BeZnGe2N4 (Aem2)
functional: r²SCAN
remark: doubtful: two programs disagree under PBEsol
E_form: -0.50 eV/atom

magnetite (Fe3O4) (Fd-3m)
functional: vdW-DF-cx
E_form: -1.35 eV/atom
measured: formation enthalpy = -1118.4 kJ/mol, or -1.6559 eV/atom (magnetite, 298.15 K)

C3 Cr4 Fe3 Sc2 (#15)
functional: r²SCAN
E_form: -0.15 eV/atom

Pb7 S2 Se4 Sn1 Te2 (#139)
functional: PBEsol
E_form: -0.45 eV/atom

Ba2NiWO6 (Fm-3m)
functional: BLYP
E_form: -2.41 eV/atom

Ga1 Nb14 Ta1 (#123)
functional: r²SCAN
E_form: -0.04 eV/atom

spinel Co2MnS4
functional: r²SCAN
E_form: -0.68 eV/atom

C1 S6 Si1 Tl4 (#2)
functional: r2SCAN+rVV10
E_form: -0.40 eV/atom

Cr1 In2 Np1 O8 (#65)
functional: r²SCAN
E_form: -2.26 eV/atom

Al1 Au1 Si2 V4 (#187)
functional: RPA@r2SCAN
E_form: 0.14 eV/atom

Bi2OTe2 (P4/nmm)
functional: HSE06+D3
E_form: -0.47 eV/atom

In3HfRh8 (P3m1)
functional: PET-MAD-S 1.6 (machine-learned potential)
E_form: -0.28 eV/atom